1. Ca3Mn7O24Sr5Ti in #8: r2SCAN+U ΔE_hull 38 meV per atom, density 5.26 g/cc
2. Mg2Co2In in Immm: r2SCAN meta-GGA 3d-projected electron count per Co site in the occupied bands 8.0, Co 3d-band center vs. EF (occupied states) -1.81 eV, 5s-projected electron count per In site in the occupied bands 1.5, In 5s-band center vs. EF (occupied states) -6.13 eV, 5p-projected electron count per In site in the occupied bands 3.1, In 5p-band center vs. EF (occupied states) -3.11 eV
3. Ag2Cl6InNa in #146: HSE06 hybrid DFT calculated width of the largest electronic gap close to EF 3.514 eV, calculated energy separation between the highest filled and lowest empty states 3.514 eV
4. monoclinic WO3 in P21/c, F on O's site, site 4e at 0.02 0.24 0.74: r2SCAN with HSE06 band edges (remark: further charges may be stable) (+/0) charge transition level above the VBM 2.90 eV, donor ionization energy (+/0) 0.00 eV